First-principles data

When PbSnSe2 in R-3m is calculated with PET-OMat-S (machine-learned potential), the volume of the conventional unit cell (hexagonal axes, 12 atoms) is 346.8 Å³.

When HfCrN in No. 129 is calculated with DFT (r2SCAN), the conventional cell volume (6 atoms) is 70.92 Å³.

We ran DFT (r2SCAN) on NaRaIrH6 in F-43m and found that its volume of the unit cell (36 atoms) is 507.6 Å³ and its volume per atom is 14.10 Å³.

We ran DFT (r2SCAN) on Cu3AuInSn in No. 156 and found that its volume of the unit cell is 96.57 Å³, its number of atoms in the cell is 6 and its volume per atom is 16.10 Å³.

When CaSb2S3O in No. 8 is calculated with DFT-PBEsol, the volume of the conventional unit cell (14 atoms) is 336.5 Å³.

We ran DFT (r2SCAN) on CaGe in Cmcm and found that its cell volume is 197.0 Å³, its number of formula units Z is 4 and its volume per atom is 24.62 Å³.

We ran DFT-PBEsol on Ti2HfMoC4 in No. 12 and found that its cell volume (Z = 2) is 167.6 Å³.

When A15 V3Sb in Pm-3n is calculated with DFT-PBEsol, the cell volume V is 115.6 Å³ and the number of formula units Z is 2.

When WSeTe in No. 8 is calculated with rev-vdW-DF2, the volume of the conventional unit cell (Z = 4) is 283.6 Å³.

When CsTlI2 in No. 123 is calculated with r²SCAN+rVV10, the volume of the unit cell (4 atoms) is 166.4 Å³ and the volume per atom is 41.59 Å³.

When Pd3Cd in No. 139 is calculated with DFT (r2SCAN), the volume of the conventional unit cell (8 atoms) is 127.0 Å³.

When GaTi5S8 in No. 12 is calculated with DFT (r2SCAN), the unit cell volume is 520.2 Å³ and the number of formula units Z is 2.